DFT results

amorphous Al25Y15O60 (at.%) by r2SCAN+rVV10 (remark: a learned potential made the glass) -> harmonic specific heat at 500 K 0.724 J/(g K), harmonic specific heat at 600 K 0.756 J/(g K)
O9Ta3Y [P2_1/m] by r2SCAN+rVV10 -> modulus of rigidity 94 GPa, Young's modulus of elasticity 235 GPa
Li2FeSiO4 [Pnma] by r2SCAN+U -> C11 135 GPa, C12 88.4 GPa, C13 45.6 GPa, C22 244 GPa, C23 61.8 GPa, C33 102 GPa
BaAgGa2Al [I-4m2] by DFT (r2SCAN) -> C11 107 GPa, C12 22.1 GPa, C13 40.7 GPa, C33 88.2 GPa, C44 43.1 GPa, C66 28.0 GPa
GeSiY2 [Pmc2_1] by DFT (r2SCAN) -> real dielectric function ε_1(633 nm) 8.3, imaginary part of the dielectric function at 633 nm 13
SrAl2O4 [P6122] by DFT (r2SCAN) -> number of electrons in occupied 3p states per Al atom 0.7, occupied Al 3p band center relative to the valence band maximum -2.90 eV, number of electrons in occupied 2p states per O atom 5.3, occupied O 2p band center relative to the valence band maximum -1.89 eV
strontium hydroxide [Pnma] by DFT (r2SCAN) -> DOS effective mass m_d* of the conduction band 0.47 m_0, N_C (300 K) 8.1e+18 cm^-3, spacing of the two lowest CBs 1.26 eV, effective mass (holes) 4.2 m_0, valence-band density-of-states effective mass 7.2 m_0, N_v at room temperature 4.8e+20 cm^-3
hexagonal dysprosium hydroxide, positive charge carriers (holes) by hybrid DFT (HSE06) -> S (300 K, doping 1e+18 cm⁻³) 526 μV/K, S (300 K, doping 1e+19 cm⁻³) 330 μV/K, S (300 K, doping 1e+20 cm⁻³) 150 μV/K, S (300 K, doping 1e+21 cm⁻³) 57 μV/K
hexagonal Re (0001) contact to cubic MgAl2O4 (111) by r2SCAN+rVV10 with HSE06 band edges (remark: this method failed a lab check: a barrier's change between two metals on one substrate) -> E_c − E_F at the interface 2.80 eV, E_F − E_v at the interface 4.47 eV
TiOF [Pmmn] by r2SCAN+U+rVV10 -> main component V_zz of the EFG tensor at Ti 3.64 ×10²¹ V/m², Ti-site field-gradient asymmetry parameter 0.03, Ti quadrupolar coupling constant C_Q (absolute value) 21.7 MHz, highest pure quadrupole resonance frequency of titanium 4.66 MHz, main component V_zz of the EFG tensor at O -1.93 ×10²¹ V/m², O-site field-gradient asymmetry parameter 0.25
cubic scandia, sodium in an interstitial position (Na_i), at the chemical potential limit most favorable to the defect by r2SCAN with HSE06 band edges (remark: further charges may be stable) -> formation energy for E_F in the middle of the band gap 0.97 eV
C14H12CuN4O4 [C2/c] by r2SCAN+rVV10 -> first-neighbor distance r(N–H) 1.03 Å, first-neighbor distance r(C–H) 1.08 Å, first-neighbor distance r(C–O) 1.25 Å, first-neighbor distance r(C–N) 1.33 Å, smallest carbon–carbon separation d_min 1.36 Å, first-neighbor distance r(Cu–O) 1.95 Å